DFT results

## trigonal Cd2I6Mn [P-31m]
r2SCAN meta-GGA results
remark: other calculations of this phase find no net moment
net magnetic moment: 5.00 μB per formula unit